At the DFT-HSE06 level, oxygen-site nitrogen (site 1 of 2) in PbBi2CdO6 in R3 (1 in 24) (remark: doubtful: the cells may differ in a second way, such as a distortion that only some of them made, so their differences needn't come from the stated change) shows a lattice constant c of 15.25 Å and a change in volume per atom of 1.494 %.